When interstitial Be in ZnBe2S3 [Fdd2] (in the growth that favours it most) is calculated with r2SCAN with HSE06 band edges, the formation energy (charge +2, Fermi level at VBM) is -1.40 eV, the formation energy (charge +1, Fermi level at VBM) is 1.83 eV, the formation energy (charge 0, Fermi level at VBM) is 5.27 eV, the formation energy (charge -1, Fermi level at VBM) is 8.84 eV and the formation energy (charge -2, Fermi level at VBM) is 12.43 eV.